AgHgVO4 (C2) by r²SCAN → number of 4d electrons per silver atom in filled states 9.9, centroid of the occupied Ag 4d PDOS (E_VBM = 0) -1.72 eV, number of 5d electrons per mercury atom in filled states 9.8, centroid of the occupied Hg 5d PDOS (E_VBM = 0) -5.73 eV, number of 3d electrons per vanadium atom in filled states 3.0, centroid of the occupied V 3d PDOS (E_VBM = 0) -3.87 eV
Ba3Rh4In2 (C2/m) by r²SCAN → number of 5p electrons per barium atom in filled states 5.9, E_F-referenced center of mass of the occupied Ba 5p partial DOS -13.65 eV, number of 4d electrons per rhodium atom in filled states 8.6, E_F-referenced center of mass of the occupied Rh 4d partial DOS -1.86 eV, number of 5s electrons per indium atom in filled states 1.4, E_F-referenced center of mass of the occupied In 5s partial DOS -5.90 eV
Cr2RuIr5 (Amm2) by r²SCAN → number of 3d electrons per chromium atom in filled states 5.1, E_F-referenced center of mass of the occupied Cr 3d partial DOS -2.43 eV, number of 4d electrons per ruthenium atom in filled states 7.2, E_F-referenced center of mass of the occupied Ru 4d partial DOS -3.27 eV, number of 5d electrons per iridium atom in filled states 7.8, E_F-referenced center of mass of the occupied Ir 5d partial DOS -3.94 eV
Rb3AgPd2F9 (P-3m1) by r²SCAN → number of 2p electrons per fluorine atom in filled states 5.7, E_F-referenced center of mass of the occupied F 2p partial DOS -4.43 eV
YPdAuIn (F-43m) by r²SCAN → number of 4d electrons per yttrium atom in filled states 2.1, E_F-referenced center of mass of the occupied Y 4d partial DOS -2.89 eV, number of 4d electrons per palladium atom in filled states 9.4, E_F-referenced center of mass of the occupied Pd 4d partial DOS -2.92 eV, number of 5d electrons per gold atom in filled states 9.6, E_F-referenced center of mass of the occupied Au 5d partial DOS -5.08 eV
BaHgSiSe4 (Ama2) by r²SCAN+rVV10 → number of 5p electrons per barium atom in filled states 6.0, centroid of the occupied Ba 5p PDOS (E_VBM = 0) -12.40 eV, number of 5d electrons per mercury atom in filled states 10, centroid of the occupied Hg 5d PDOS (E_VBM = 0) -6.37 eV, number of 3p electrons per silicon atom in filled states 2.3, number of 4p electrons per selenium atom in filled states 4.8
Th2H2TeS2 (R-3m) by r²SCAN+rVV10 → number of 6d electrons per thorium atom in filled states 2.4, number of 5f electrons per thorium atom in filled states 0.6, centroid of the occupied Th 5f PDOS (E_VBM = 0) -0.99 eV, number of 1s electrons per hydrogen atom in filled states 1.1, centroid of the occupied H 1s PDOS (E_VBM = 0) -2.55 eV, number of 5s electrons per tellurium atom in filled states 1.6
C2H9N4NaO3S (P-1) by r²SCAN+rVV10 → number of 2p electrons per carbon atom in filled states 2.7, centroid of the occupied C 2p PDOS (E_VBM = 0) -5.85 eV, number of 2p electrons per oxygen atom in filled states 5.0, centroid of the occupied O 2p PDOS (E_VBM = 0) -4.13 eV, number of 2p electrons per nitrogen atom in filled states 3.1, centroid of the occupied N 2p PDOS (E_VBM = 0) -4.91 eV
CuAg2Ga8 (Immm) by r²SCAN → number of 4p electrons per gallium atom in filled states 2.0, E_F-referenced center of mass of the occupied Ga 4p partial DOS -3.88 eV
YbGeTe3 (P-31m) by r²SCAN+rVV10 → number of 5s electrons per tellurium atom in filled states 1.7, E_F-referenced center of mass of the occupied Te 5s partial DOS -10.35 eV, number of 5p electrons per tellurium atom in filled states 4.3, E_F-referenced center of mass of the occupied Te 5p partial DOS -1.79 eV
C6H6ClO2PSn (P-1) by r²SCAN+rVV10 → number of 2p electrons per carbon atom in filled states 2.9, centroid of the occupied C 2p PDOS (E_VBM = 0) -4.23 eV, number of 3p electrons per phosphorus atom in filled states 1.7, centroid of the occupied P 3p PDOS (E_VBM = 0) -5.75 eV, number of 2p electrons per oxygen atom in filled states 5.0, centroid of the occupied O 2p PDOS (E_VBM = 0) -3.39 eV
Zr5Sn3O (P6_3/mcm) by r²SCAN → number of 4d electrons per zirconium atom in filled states 3.0, E_F-referenced center of mass of the occupied Zr 4d partial DOS -2.14 eV, number of 5s electrons per tin atom in filled states 1.3, E_F-referenced center of mass of the occupied Sn 5s partial DOS -8.14 eV, number of 5p electrons per tin atom in filled states 3.0, E_F-referenced center of mass of the occupied Sn 5p partial DOS -2.92 eV
Li3Ag2NpS6 (C2/m) by r²SCAN → number of 4d electrons per silver atom in filled states 9.7, E_F-referenced center of mass of the occupied Ag 4d partial DOS -3.94 eV, number of 6d electrons per neptunium atom in filled states 2.7, number of 5f electrons per neptunium atom in filled states 4.0, E_F-referenced center of mass of the occupied Np 5f partial DOS -1.67 eV, number of 3p electrons per sulfur atom in filled states 4.7
BaSrAu2Ga2 (P-3m1) by r²SCAN → number of 4p electrons per gallium atom in filled states 2.7, E_F-referenced center of mass of the occupied Ga 4p partial DOS -2.07 eV
Sc3Ni20B6 (Fm-3m) by r²SCAN → number of 3d electrons per scandium atom in filled states 2.0, E_F-referenced center of mass of the occupied Sc 3d partial DOS -2.80 eV, number of 3d electrons per nickel atom in filled states 8.8, E_F-referenced center of mass of the occupied Ni 3d partial DOS -2.17 eV, number of 2p electrons per boron atom in filled states 2.8, E_F-referenced center of mass of the occupied B 2p partial DOS -4.66 eV
Sr3ZnRu2O9 (P-3m1) by r²SCAN → number of 3d electrons per zinc atom in filled states 9.9, centroid of the occupied Zn 3d PDOS (E_VBM = 0) -4.95 eV, number of 4d electrons per ruthenium atom in filled states 5.6, centroid of the occupied Ru 4d PDOS (E_VBM = 0) -4.38 eV, number of 2p electrons per oxygen atom in filled states 5.1, centroid of the occupied O 2p PDOS (E_VBM = 0) -2.97 eV
AmIrIn (P-62m) by r²SCAN → number of 6d electrons per americium atom in filled states 2.1, E_F-referenced center of mass of the occupied Am 6d partial DOS -2.94 eV, number of 5f electrons per americium atom in filled states 6.6, E_F-referenced center of mass of the occupied Am 5f partial DOS -0.63 eV, number of 5d electrons per iridium atom in filled states 8.1, E_F-referenced center of mass of the occupied Ir 5d partial DOS -2.32 eV
Sr2MnNi3Ge4 (P-4m2) by r²SCAN → number of 4p electrons per germanium atom in filled states 3.3, E_F-referenced center of mass of the occupied Ge 4p partial DOS -2.83 eV
HfZrMnCo (F-43m) by r²SCAN → number of 5d electrons per hafnium atom in filled states 3.1, E_F-referenced center of mass of the occupied Hf 5d partial DOS -2.18 eV, number of 4d electrons per zirconium atom in filled states 3.2, E_F-referenced center of mass of the occupied Zr 4d partial DOS -2.24 eV, number of 3d electrons per manganese atom in filled states 6.0, E_F-referenced center of mass of the occupied Mn 3d partial DOS -1.19 eV
C13H13NO2 (P-1) by r²SCAN+rVV10 → number of 2p electrons per carbon atom in filled states 2.8, centroid of the occupied C 2p PDOS (E_VBM = 0) -4.98 eV, number of 1s electrons per hydrogen atom in filled states 0.7, centroid of the occupied H 1s PDOS (E_VBM = 0) -5.20 eV, number of 2p electrons per oxygen atom in filled states 4.5, centroid of the occupied O 2p PDOS (E_VBM = 0) -4.34 eV
YbRhCu (Imma) by r²SCAN → number of 3d electrons per copper atom in filled states 9.7, E_F-referenced center of mass of the occupied Cu 3d partial DOS -3.02 eV
Am6TeO12 (R-3) by r²SCAN → number of 6d electrons per americium atom in filled states 1.1, centroid of the occupied Am 6d PDOS (E_VBM = 0) -4.81 eV, number of 5f electrons per americium atom in filled states 6.3, centroid of the occupied Am 5f PDOS (E_VBM = 0) -0.89 eV, number of 5s electrons per tellurium atom in filled states 0.8, centroid of the occupied Te 5s PDOS (E_VBM = 0) -11.53 eV
MgGa2Br8 (C2/m) by r²SCAN+rVV10 → number of 4s electrons per gallium atom in filled states 1.0, centroid of the occupied Ga 4s PDOS (E_VBM = 0) -7.12 eV, number of 4p electrons per gallium atom in filled states 1.6, number of 4p electrons per bromine atom in filled states 5.4, centroid of the occupied Br 4p PDOS (E_VBM = 0) -1.51 eV
SnTe2 (I4/mmm) by r²SCAN+rVV10 → number of 5s electrons per tin atom in filled states 1.8, E_F-referenced center of mass of the occupied Sn 5s partial DOS -5.95 eV, number of 5p electrons per tin atom in filled states 2.0, number of 5s electrons per tellurium atom in filled states 1.9, E_F-referenced center of mass of the occupied Te 5s partial DOS -11.03 eV, number of 5p electrons per tellurium atom in filled states 4.2
C2H9Cl2N5 (P21/c) by r²SCAN+rVV10 → number of 2p electrons per carbon atom in filled states 1.7, centroid of the occupied C 2p PDOS (E_VBM = 0) -6.62 eV, number of 1s electrons per hydrogen atom in filled states 0.5, centroid of the occupied H 1s PDOS (E_VBM = 0) -7.46 eV, number of 2p electrons per nitrogen atom in filled states 3.9, centroid of the occupied N 2p PDOS (E_VBM = 0) -5.36 eV
C12H8BrClN2O4 (P-1) by r²SCAN+rVV10 → number of 2p electrons per nitrogen atom in filled states 2.7, centroid of the occupied N 2p PDOS (E_VBM = 0) -5.32 eV, number of 4p electrons per bromine atom in filled states 5.0, centroid of the occupied Br 4p PDOS (E_VBM = 0) -1.77 eV, number of 3p electrons per chlorine atom in filled states 5.0, centroid of the occupied Cl 3p PDOS (E_VBM = 0) -2.60 eV
C8H4Cu2IN5 (C2/c) by r²SCAN+rVV10 → number of 3d electrons per copper atom in filled states 9.7, centroid of the occupied Cu 3d PDOS (E_VBM = 0) -1.23 eV, number of 2p electrons per carbon atom in filled states 2.5, centroid of the occupied C 2p PDOS (E_VBM = 0) -6.09 eV, number of 2p electrons per nitrogen atom in filled states 3.1, centroid of the occupied N 2p PDOS (E_VBM = 0) -5.94 eV
ThMgGe2 (I4/mmm) by r²SCAN → number of 4p electrons per germanium atom in filled states 3.1, E_F-referenced center of mass of the occupied Ge 4p partial DOS -2.23 eV
HgIn2NpBr6 (R3) by r²SCAN+U → number of 5f electrons per neptunium atom in filled states 3.8, centroid of the occupied Np 5f PDOS (E_VBM = 0) -2.00 eV, number of 4p electrons per bromine atom in filled states 5.3, centroid of the occupied Br 4p PDOS (E_VBM = 0) -2.42 eV
Mg3AuAl3Si2 (P-62m) by r²SCAN → number of 5d electrons per gold atom in filled states 9.6, E_F-referenced center of mass of the occupied Au 5d partial DOS -6.50 eV, number of 3p electrons per aluminum atom in filled states 2.6, E_F-referenced center of mass of the occupied Al 3p partial DOS -4.50 eV, number of 3p electrons per silicon atom in filled states 3.7, E_F-referenced center of mass of the occupied Si 3p partial DOS -3.40 eV
β-CsSb (P2_1/c) by r²SCAN+rVV10 → number of 5p electrons per cesium atom in filled states 6.0, centroid of the occupied Cs 5p PDOS (E_VBM = 0) -9.77 eV, number of 5s electrons per antimony atom in filled states 1.7, centroid of the occupied Sb 5s PDOS (E_VBM = 0) -8.73 eV, number of 5p electrons per antimony atom in filled states 3.9, centroid of the occupied Sb 5p PDOS (E_VBM = 0) -1.85 eV
K5US5 (C2/m) by r²SCAN+rVV10 → number of 3p electrons per potassium atom in filled states 6.0, centroid of the occupied K 3p PDOS (E_VBM = 0) -13.23 eV, number of 6d electrons per uranium atom in filled states 2.6, number of 5f electrons per uranium atom in filled states 2.8, centroid of the occupied U 5f PDOS (E_VBM = 0) -0.70 eV, number of 3p electrons per sulfur atom in filled states 4.9